[r²SCAN] orthorhombic Au2Ga3Al (C222_1): magnetic moment = 0.00 μB per formula unit